At the r2SCAN level, Sc₅Ru₂ [C2/c] shows an interband part of Im ε(ω) at a photon energy of 0.5 eV of 74, an interband part of Im ε(ω) at a photon energy of 0.75 eV of 50, an interband part of Im ε(ω) at a photon energy of 1 eV of 33, an interband part of Im ε(ω) at a photon energy of 1.25 eV of 24, an interband part of Im ε(ω) at a photon energy of 1.5 eV of 24 and an interband part of Im ε(ω) at a photon energy of 2 eV of 20. At the r2SCAN level, the Br interstitial at the interface between Si₀.₅Ge₀.₅ and the Si(001) substrate (1.69 × 10¹⁴ atoms per square centimeter) (remark: the alloy is an ordered stand-in) shows an energy of an interstitial in bulk Si relative to the main interface site of 0.17 eV, an energy at an interstitial site in the interface with respect to the main interfacial site of 0.00 eV and an energy of an interstitial in bulk Si₀.₅Ge₀.₅ relative to the main interface site of -0.02 eV. At the PBEsol level, ordered Ti₀.₅Zr₀.₅TaGe [I4mm] shows an E_f of -0.6 eV per atom. According to r2SCAN, La₂Cu₇In₃ [P2/m] has an In 5s electron count per atom (filled states) of 1.2, an EF-referenced center of mass of the occupied In 5s partial DOS of -5.94 eV, an In 5p electron count per atom (filled states) of 2.5 and an EF-referenced center of mass of the occupied In 5p partial DOS of -2.79 eV. According to HSE06, Ba₃MgSn₂O₉ [P-3m1] has a calculated band gap in one spin channel of 4.56 eV. According to HSE06, CaMg2AsBi [P3m1] has a calculated VBM–CBM gap of 1.2 eV. According to r2SCAN, Pt₄Ag [I4/m] (using the Pt₄Cu cell parameters) (remark: without LO-TO splitting) has an ω_max(Γ) of 219 cm^-1. According to r²SCAN with HSE06 band edges, Ti4P3 on β-Ga2O3(100) (remark: this method failed its lab check) has an n-type SBH of 0.11 eV and a p-type SBH of 4.07 eV. According to optB88-vdW, NbPt₆Sn [P4/mmm] has a calculated VBM–CBM gap of 0.0 eV. At the r2SCAN level, Sn in place of In at the interface of TiN(001) on InP(001) (1.43×10¹⁴ per cm²) (remark: an idealized interface; this method failed its lab check on Si and Ge) shows a site energy when replacing indium in the interior of InP, with the main interface site taken as zero of 0.55 eV, an energy change on moving the dopant from the main interface site to the In site in the sixth atomic layer on the InP side of 0.43 eV, an energy difference ΔE when replacing In in the fourth InP atomic layer, measured from the main interface site of 0.24 eV and an energy at the In site in the second atomic layer of InP relative to the main interface site of 0.00 eV. According to r2SCAN, Tb₃ReB₇ [Cmcm] has an interband part of Im ε(ω) at a photon energy of 3 eV of 13 and an interband part of Im ε(ω) at a photon energy of 5 eV of 9.3. According to r2SCAN, Y₄FeGa₁₂ [Im-3m] has a bulk elastic modulus of 82 GPa. At the r2SCAN level, Ba₂RhAg [P2₁/m] (remark: metallic, and in good metals electrons carry most of the heat) shows a ratio of bulk to shear moduli (K/G) of 2.45, a compressional wave velocity of 2.65 km s⁻¹, a shear sound velocity of 1.36 km s⁻¹, an average speed of sound of 1.53 km s⁻¹, a θ_Debye of 144 K and a κ_min of 0.30 W m⁻¹ K⁻¹. At the r²SCAN+rVV10 level, Sr₃In₂ [I4/mmm] shows a calculated VBM–CBM gap of 0.0 eV. According to r2SCAN, ScZrAs [P4/nmm] has a real part ε1 of the complex permittivity for 633 nm light of 2.1 and an absorptive part ε2 of the complex permittivity for 633 nm light of 12. According to r2SCAN, YPdZn2 [Cmcm] has a lightness (L*) of 81, a CIE a* of 4, a yellowness (b*) of 4 and a C*ab of 6. At the r2SCAN level, Tl6SeO12 [R-3] shows a Tl 6s electron count per atom (filled states) of 0.8, an EF-referenced center of mass of the occupied Tl 6s partial DOS of -5.25 eV, a Tl 6p electron count per atom (filled states) of 0.7, an EF-referenced center of mass of the occupied Tl 6p partial DOS of -3.12 eV, a Se 4p electron count per atom (filled states) of 1.5 and an EF-referenced center of mass of the occupied Se 4p partial DOS of -5.77 eV. According to HSE06, the (10-10) surface of CaVGe3 [P63/mmc] (15.9 Å film) (remark: doubtful: it includes the strain energy of another functional's geometry) has an E_surf of 0.9 J/m^2. At the r2SCAN level, Mn₆Fe₃Co₂Ge [Cmmm] shows a magnetic moment of 1.9 μB per atom. At the r²SCAN+rVV10 level, Y₂BiSb [R-3m] shows a shear modulus of 38.9 GPa, an elastic modulus of 96.7 GPa, a Poisson's ratio (μ) of 0.24, a mass per unit volume of 6.96 g/cc, a hydrostatic bulk modulus of 63.0 GPa and an AU of 1.1. At the MACE-MPA-0 (machine-learned potential) level, Al5As3Sb2 [R3m] shows an E_f of -0.3 eV per atom. According to r2SCAN, Hf₃CoPd₂Al₃ [P-62m] has a lightness (L*) of 81, a CIE a* of -3, a yellowness (b*) of 9 and a C*ab of 9. According to r2SCAN, the (110) surface of NdCo9Si4 [I4/mcm] has an E_surf of 2.2 J/m^2. At the rVV10 level, InGa3P3As [R3m] (-0.5% biaxial strain in the (0001) plane) shows a calculated VBM–CBM gap of 0.0 eV. At the r2SCAN level, Ag₂Mg(SeO₃)₂ [C2/m] (remark: elastically unstable) shows an elastic constant C11 of 140 GPa, an elastic constant C12 of 40.2 GPa, an elastic constant C13 of 74.2 GPa, an elastic constant C22 of 165 GPa, an elastic constant C23 of 38.9 GPa and an elastic constant C33 of 111 GPa. According to HSE06, CaZn₂O₃ [Immm] (under 15 GPa) has a calculated VBM–CBM gap of 3.2 eV. According to r2SCAN, ScPdSi₂ [Cmcm] has a lightness (L*) of 76, a CIE a* of 1, a yellowness (b*) of 1 and a C*ab of 1. According to r²SCAN+U, BiNiV2O8 [P-3m1] has an electron band mass of 5.40 m_e. According to B3LYP, TbN [Fm-3m] (remark: 4f levels left out) has a calculated smallest valence-to-conduction band separation at the same k-point of 1.68 eV. At the r2SCAN level, CrFe₂Ir [I-4m2] shows a 3d-projected local density of states at the Fermi level per eV per chromium atom of 0.47, a 3d-projected local density of states at the Fermi level per eV per iron atom of 0.62 and a 5d-projected local density of states at the Fermi level per eV per iridium atom of 0.28. According to PBEsol, La2YP2 [P4/mbm] has a DOS within ~0.4 eV of EF of 0.781 states/eV per atom. According to r²SCAN+rVV10, Bi4InSe7 [P3m1] has a fraction of the Wulff shape covered by the predominant {hkl} family of 68 % and a crystal elongation from the Wulff construction of 1.